First-principles data

According to r²SCAN+rVV10, BaEuCu$_{2}$Sb$_{2}$ (P$\bar{3}$m1) has a field gradient Vzz (Ba) of -4.62 ×10²¹ V/m², a field gradient's asymmetry (Ba) of 0.00, a quadrupole coupling size (Ba) of 26.4 MHz, a highest NQR line (Ba) of 13.2 MHz, a field gradient Vzz (Eu) of -0.54 ×10²¹ V/m² and a field gradient's asymmetry (Eu) of 0.00.

At the r²SCAN level, Ti$_{6}$TaIn (R$\bar{3}$m) shows a field gradient Vzz (Ta) of 5.51 ×10²¹ V/m², a field gradient's asymmetry (Ta) of 0.00, a quadrupole coupling size (Ta) of 423 MHz, a highest NQR line (Ta) of 90.6 MHz, a field gradient Vzz (In) of 0.72 ×10²¹ V/m² and a field gradient's asymmetry (In) of 0.00.

According to r²SCAN, SrCuAu$_{4}$Sn$_{2}$ (R$\bar{3}$m) has a field gradient Vzz (Sr) of -0.22 ×10²¹ V/m², a field gradient's asymmetry (Sr) of 0.00, a quadrupole coupling size (Sr) of 1.60 MHz, a highest NQR line (Sr) of 0.267 MHz, a field gradient Vzz (Cu) of 1.39 ×10²¹ V/m² and a field gradient's asymmetry (Cu) of 0.00.

At the r²SCAN+rVV10 level, Ba$_{2}$ZnTeS$_{5}$ (Cmc2$_{1}$) shows a field gradient Vzz (Zn) of 8.86 ×10²¹ V/m², a field gradient's asymmetry (Zn) of 0.18, a quadrupole coupling size (Zn) of 26.1 MHz, a highest NQR line (Zn) of 7.79 MHz, a field gradient Vzz (Te) of -12.3 ×10²¹ V/m² and a field gradient's asymmetry (Te) of 0.64.

At the r²SCAN level, BaCaAs2O7 (P-1) shows a field gradient Vzz (Ba) of 11.8 ×10²¹ V/m², a field gradient's asymmetry (Ba) of 0.84, a quadrupole coupling size (Ba) of 67.1 MHz, a highest NQR line (Ba) of 37.3 MHz, a field gradient Vzz (Ca) of 3.58 ×10²¹ V/m² and a field gradient's asymmetry (Ca) of 0.28.

At the r²SCAN level, AgMgInF$_{6}$ (P4$_{2}$nm) shows a field gradient Vzz (In) of 2.22 ×10²¹ V/m², a field gradient's asymmetry (In) of 0.24, a quadrupole coupling size (In) of 41.4 MHz and a highest NQR line (In) of 6.87 MHz.

At the r²SCAN level, Zr$_{4}$C$_{2}$BiAs (P$\bar{6}$m2) shows a field gradient Vzz (As) of -3.53 ×10²¹ V/m², a field gradient's asymmetry (As) of 0.00, a quadrupole coupling size (As) of 26.5 MHz and a highest NQR line (As) of 13.3 MHz.

According to r²SCAN, Li$_{2}$NpN$_{2}$ (P$\bar{3}$m1) has a field gradient Vzz (Li) of -0.101 ×10²¹ V/m², a field gradient's asymmetry (Li) of 0.00, a quadrupole coupling size (Li) of 0.097 MHz, a highest NQR line (Li) of 0.049 MHz, a field gradient Vzz (N) of 0.24 ×10²¹ V/m² and a field gradient's asymmetry (N) of 0.00.

At the r²SCAN+U level, TlSrMoF$_{6}$ (P$\bar{3}$1c) shows a field gradient Vzz (Tl) of 1.34 ×10²¹ V/m², a field gradient's asymmetry (Tl) of 0.00, a field gradient Vzz (Sr) of 8.02 ×10²¹ V/m², a field gradient's asymmetry (Sr) of 0.00, a quadrupole coupling size (Sr) of 59.1 MHz and a highest NQR line (Sr) of 9.85 MHz.

According to r²SCAN, SrRuSbO$_{6}$ (P312) has a field gradient Vzz (Sr) of -4.21 ×10²¹ V/m², a field gradient's asymmetry (Sr) of 0.01, a quadrupole coupling size (Sr) of 31.0 MHz, a highest NQR line (Sr) of 5.17 MHz, a field gradient Vzz (Ru) of 1.79 ×10²¹ V/m² and a field gradient's asymmetry (Ru) of 0.22.

At the r²SCAN+U level, CuRuO3 (Im-3) shows a field gradient Vzz (Ru) of -0.92 ×10²¹ V/m², a field gradient's asymmetry (Ru) of 0.00, a quadrupole coupling size (Ru) of 10.2 MHz, a highest NQR line (Ru) of 3.07 MHz, a field gradient Vzz (O) of -8.02 ×10²¹ V/m² and a field gradient's asymmetry (O) of 0.46.

According to r²SCAN+U, Ca$_{4}$NiO$_{6}$ (R$\bar{3}$c) has a field gradient Vzz (Ni) of 0.21 ×10²¹ V/m², a field gradient's asymmetry (Ni) of 0.00, a quadrupole coupling size (Ni) of 0.822 MHz, a highest NQR line (Ni) of 0.411 MHz, a field gradient Vzz (O) of 12.1 ×10²¹ V/m² and a field gradient's asymmetry (O) of 0.15.

At the r²SCAN+rVV10 level, K$_{3}$Ac$_{3}$PaS$_{8}$ (R$\bar{3}$m) shows a field gradient Vzz (K) of -1.00 ×10²¹ V/m², a field gradient's asymmetry (K) of 0.43, a quadrupole coupling size (K) of 1.45 MHz, a highest NQR line (K) of 0.750 MHz, a field gradient Vzz (Ac) of 20.1 ×10²¹ V/m² and a field gradient's asymmetry (Ac) of 0.32.

According to r²SCAN+U, TlPu2F8 (C2/m) has a field gradient Vzz (Tl) of 1.66 ×10²¹ V/m² and a field gradient's asymmetry (Tl) of 0.63.

At the r²SCAN level, Nb$_{4}$GaB$_{2}$P (P$\bar{6}$m2) shows a field gradient Vzz (Ga) of -13.0 ×10²¹ V/m², a field gradient's asymmetry (Ga) of 0.00, a quadrupole coupling size (Ga) of 53.9 MHz, a highest NQR line (Ga) of 26.9 MHz, a field gradient Vzz (B) of 0.05 ×10²¹ V/m² and a field gradient's asymmetry (B) of 0.00.

At the r²SCAN level, Ba$_{6}$O$_{3}$NF$_{2}$ (C2/m) shows a field gradient Vzz (N) of -0.87 ×10²¹ V/m², a field gradient's asymmetry (N) of 0.27, a quadrupole coupling size (N) of 0.428 MHz, a highest NQR line (N) of 0.350 MHz, a field gradient Vzz (F) of 0.22 ×10²¹ V/m² and a field gradient's asymmetry (F) of 0.29.